Calculations on Fe12BiO19 [Ama2] with r²SCAN+U (remark: the magnetic order is undecided) yield a largest atomic moment of 3.97 μB, a magnetisation of 0.70 T, a size of the spin polarisation at Fermi level of 100 % and a lead of parallel spins over the best other order of -185 meV per magnetic atom.

With DFT (r2SCAN), we obtain for Pd2MgSc [P4/mmm] a nearest neighbours (Mg–Pd) of 2.79 Å and a nearest neighbours (Sc–Pd) of 2.81 Å.

Calculations on Al5Pd3Ba [Cmcm] with DFT (r2SCAN) yield an elastic constant (C11) of 146 GPa, an elastic constant (C12) of 60.3 GPa, an elastic constant (C13) of 68.8 GPa, an elastic constant (C22) of 185 GPa, an elastic constant (C23) of 54.5 GPa and an elastic constant (C33) of 134 GPa.

With DFT (r2SCAN), we obtain for ReBa2NaN4 [P21/m] a field gradient Vzz (Na) of -0.73 ×10²¹ V/m², a field gradient's asymmetry (Na) of 0.41, a quadrupole coupling size (Na) of 1.83 MHz, a highest NQR line (Na) of 0.941 MHz, a field gradient Vzz (Re) of 5.02 ×10²¹ V/m² and a field gradient's asymmetry (Re) of 0.34.